Calculated properties

DFT (r2SCAN) run on La7RhPt4 (Cm) finished: mean La Bader volume = 25.4 Å^3, mean Rh Bader volume = 31.6 Å^3, mean Pt Bader volume = 35.5 Å^3
DFT (r2SCAN) run on Zr10Bi7 (P-31m) finished: mean Zr Bader volume = 18.4 Å^3, mean Bi Bader volume = 31.5 Å^3